Computed values

SiTe2O8 (space group P-1, triclinic), (100) surface plane | r²SCAN | surface ionization energy: 6.50 eV
Cs2Pb2O3 (space group I213, cubic), (100) surface plane | r2SCAN+rVV10 | surface ionization energy: 2.32 eV
α-sodium antimony disulfide, (010) surface plane | r2SCAN+rVV10 | surface ionization energy: 4.68 eV
WSTe (space group Pmma, orthorhombic), 2D slab, 1-layer-thick film | TASK | surface ionization energy: 4.88 eV
CuIn3Sb2Te2 (space group P-4m2, tetragonal), (001) surface plane | r2SCAN+rVV10 | surface ionization energy: 5.41 eV
NZP-type BaZr4(PO4)6, (10-14) surface plane, O termination above Zr2O2, from the bulk band edges | r²SCAN | surface ionization energy: 7.59 eV
In6S7 (space group P21/m), (10-2) surface, ending in In over 2 S, from the bulk band edges | r²SCAN | surface ionization energy: 5.06 eV
Li2AlF5 (space group Cmcm, orthorhombic), (001) surface plane | r²SCAN | surface ionization energy: 8.96 eV
Al2SbP (space group I-42d, tetragonal), (001) surface plane, a half layer of Al termination above SbP, from the bulk band edges | HSE06 | surface ionization energy: 5.87 eV
Ca3Mn2O6 (space group I4/mmm, tetragonal), (001) surface plane, Mn termination above 2 O, from the bulk band edges | r2SCAN+U | surface ionization energy: 4.15 eV
Ag2Cu(NO3)4 (space group P-1, triclinic), (100) surface plane, 2 O (out of NO3) termination above NO, a half layer of O and N, from the bulk band edges | HSE06 | surface ionization energy: 8.09 eV
strontium pyroantimonate (space group Imma, orthorhombic), (110) surface plane, a half layer of O termination above O and 2 O, from the bulk band edges | HSE06 | surface ionization energy: 7.47 eV
olivine-type Ca2SiSe4, (110) surface plane, Se termination above Se, from the bulk band edges | HSE06 | surface ionization energy: 6.89 eV
InSb3S2Te4 (space group P1), sheet, 2 layers | HISS | surface ionization energy: 5.82 eV
magnesium tetraphosphide (space group P21/c, monoclinic), (100) surface plane, a half layer of Mg termination above P, from the bulk band edges | r²SCAN | surface ionization energy: 4.07 eV
KHBr2 (space group I4/mcm, tetragonal), (100) surface plane, 10.9 Å thick | r²SCAN | surface ionization energy: 7.05 eV